Computed values

DFT-r2SCAN run on tetragonal Fe2GaMoN (space group #123) finished: colour CIELAB (L*) = 78, colour CIELAB (a*) = 2, colour CIELAB (b*) = 0.00, colour CIELAB (C*) = 2
PET-OMat-S (machine-learned potential) run on Pt3Mn4 (space group R3) (remark: not the ground state) finished: shear modulus (Hill average) = 55.03 GPa, Young's modulus (Hill average) = 153.7 GPa, elastic constant C11 = 338.3 GPa, elastic constant C12 = 227.0 GPa, elastic constant C13 = 181.0 GPa, elastic constant C33 = 370.8 GPa